Simulation summary

1. calcite-type indium orthoborate, oxygen self-interstitial: r2SCAN with HSE06 band edges number of unpaired electrons in the +2 charge state 0.00, number of unpaired electrons in the +1 charge state 1, number of unpaired electrons in the 0 charge state 0.00, number of unpaired electrons in the -1 charge state 1, number of unpaired electrons in the -2 charge state 0.00
2. barium molybdate (I41/amd, No. 141), valence-band holes: r2SCAN+SOC Seebeck coefficient at 600 K and a carrier concentration of 1e+18 cm⁻³ 854 μV K⁻¹, Seebeck coefficient at 600 K and a carrier concentration of 1e+19 cm⁻³ 655 μV K⁻¹, Seebeck coefficient at 600 K and a carrier concentration of 1e+20 cm⁻³ 457 μV K⁻¹, Seebeck coefficient at 600 K and a carrier concentration of 1e+21 cm⁻³ 259 μV K⁻¹
3. Ga3CoSc (Pm-3m, No. 221): r²SCAN interband contribution to ε2 at 0.5 eV 56, interband contribution to ε2 at 0.75 eV 38, interband contribution to ε2 at 1 eV 31, interband contribution to ε2 at 1.25 eV 30, interband contribution to ε2 at 1.5 eV 28, interband contribution to ε2 at 2 eV 22
4. a-Ge35As31Te34: r2SCAN+rVV10 (remark: a learned potential made the glass) density ρ 5.30 g/cm³
5. CdHg2Th (Fm-3m, No. 225): r²SCAN average net Bader charge per Th atom 1.78 e, average net Bader charge per Hg atom -0.91 e, average net Bader charge per Cd atom 0.04 e
6. CuZr3S (Cmcm, No. 63): r²SCAN real part of the dielectric constant at a wavelength of 633 nm -0.55, imaginary relative permittivity (2nk) at 633 nm 19
7. Zr3GeO (Cmcm, No. 63): r²SCAN net spin moment 0.00 Bohr magnetons per atom
8. Tc2AmO8 (P-3m1, No. 164): r2SCAN+rVV10 solar absorptivity of the opaque material 76 %, fraction of daylight transmitted by a 10-nm-thick film 80 %, spectral extent of optical hyperbolicity 0.00 eV, average imaginary part of the interband relative permittivity (800–2500 nm) 8.9
9. BiSb3Te6 (R-3m), F on Te's site, site 18h at 0.16 0.84 0.12: HSE06 (remark: further charges may be stable) charge-state transition level (+1/-1) referenced to the VBM 0.36 eV, charge-state transition level (+1/-1) under the CBM 0.16 eV
10. Cu2OF2 (Fddd): HSE06 calculated lowest direct bandgap 4.14 eV, density ρ 3.86 g/cm³, decomposition energy (negative if stable) 19 meV/atom
11. HgMg2Se3 (Cc, No. 9), substitutional lanthanum impurity at the mercury site, Δμ at the growth limit of lowest defect ΔHf: r2SCAN+rVV10 with HSE06 band edges (remark: further charges may be stable) charge-state +1 formation energy (EF at the VB maximum) 0.18 eV, charge-state -1 formation energy (EF at the VB maximum) 4.60 eV
12. LiFePb2O6, (010) film, about 8 Å thick (on the ordered crystal's own axes), with Sn for the outermost Pb: GGA-PBEsol E_vac − EF 5.10 eV